Task: estimate the r2SCAN+U result for cubic Ba₂MnO₆Zr [Fm-3m].
Answer: vibrational contribution to the free energy at 50 K 58 meV/atom, vibrational contribution to the free energy at 100 K 57 meV/atom, vibrational contribution to the free energy at 200 K 47 meV/atom, vibrational contribution to the free energy at 298 K 29 meV/atom, vibrational contribution to the free energy at 600 K -63 meV/atom and vibrational contribution to the free energy at 1000 K -242 meV/atom

Q: What does DFT-PBEsol give for neutral V_H (site 1 of 3) in monoclinic H₃KO₂ [P2₁/c] (24 atoms/cell)?
A: The M_tot per cell is 1 μ_B and the largest on-site spin moment is 0.266 μ_B.

Task: estimate the DFT-r2SCAN result for trigonal F₆HfLiRb [P-31c].
Answer: computed minimum direct band gap with spin-orbit coupling 8.21 eV

Task: estimate the DFT-r2SCAN result for Th7Rh3 [P63mc].
Answer: interband part of Im ε(ω) at a photon energy of 3 eV 12 and interband part of Im ε(ω) at a photon energy of 5 eV 9.9

Task: estimate the DFT-r2SCAN result for monoclinic ordered Ti₂Ga₀.₅Al₀.₅ [C2/m].
Answer: G 67.8 GPa, Young's modulus 172 GPa, negative ratio of transverse to axial strain 0.27, mass per unit volume 4.91 g/cc, B 123 GPa and universal anisotropy index A^U 1.4

Task: estimate the r2SCAN with HSE06's shift result for a-SnO₂-ZrO₂-Ga₂O₃-WO₃ (molar ratio 69.8:20.8:4.2:5.2) (remark: a learned potential made the glass).
Answer: computed E_Tauc 3.327 eV and n at 633 nm 2.084

Task: estimate the DFT-r2SCAN result for tetragonal Nb₈RhSb₄Si₂ [I-42m].
Answer: DOS at E_F with SOC 0.51 per eV per atom

Task: estimate the r2SCAN+rVV10 result for Fm-3m GeTe(111) on R-3m Bi2Te2S(0001).
Answer: work of separation per unit area 0.425 J/m², minimum distance across the interface d_min 3.23 Å and interfacial dipole shift 0.223 eV

Q: What does DFT-r2SCAN give for CrMn2Rh9 [P4/mmm]?
A: The Cr 3d orbital occupancy per atom is 4.9, the occupied Cr 3d band centre relative to E_F is -2.33 eV, the Mn 3d orbital occupancy per atom is 5.5, the occupied Mn 3d band centre relative to E_F is -2.80 eV, the Rh 4d orbital occupancy per atom is 8.2 and the occupied Rh 4d band centre relative to E_F is -2.90 eV.

Task: estimate the DFT-r2SCAN result for Rb3LiSi4 [Pnma].
Answer: mean Bader effective charge Q_B of Rb 0.75 e, mean Bader effective charge Q_B of Li 0.86 e and mean Bader effective charge Q_B of Si -0.78 e

Task: estimate the r2SCAN + SOC result for positive charge carriers (holes) in monoclinic B₂MgO₆Sr₂ [C2/m].
Answer: 600 K Seebeck coefficient when doped to 1e+18 carriers per cubic centimeter 737 μV K⁻¹, 600 K Seebeck coefficient when doped to 1e+19 carriers per cubic centimeter 538 μV K⁻¹, 600 K Seebeck coefficient when doped to 1e+20 carriers per cubic centimeter 341 μV K⁻¹ and 600 K Seebeck coefficient when doped to 1e+21 carriers per cubic centimeter 154 μV K⁻¹

Q: What does DFT-r2SCAN give for Re3Rh on amorphous ZrO2 (remark: a learned potential made the glass; this method failed a lab check: effective work function on HfO₂)?
A: The Φ_m,eff is 4.284 eV.

Task: estimate the AFQMC on cohesion (against r2SCAN) result for tetragonal Al₂GeTe [I-42d].
Answer: auxiliary-field quantum Monte Carlo correction to the cohesive energy 0.08 eV/atom

Task: estimate the DFT-PBEsol result for rhombohedral AlGaIn₅N₇ [R3m].
Answer: atomic volume 11.5 Å3/atom

Task: estimate the rev-vdW-DF2 result for orthorhombic Te₇Y₂ [Cmcm].
Answer: atomic volume 30.5 Å3/atom

Q: What does DFT-r2SCAN give for tetragonal AuV₈ [I4/mmm]?
A: The G is 65.3 GPa, the Young's modulus is 177 GPa, the negative ratio of transverse to axial strain is 0.35, the mass per unit volume is 8.17 g/cc, the B is 198 GPa and the universal anisotropy index A^U is 0.00.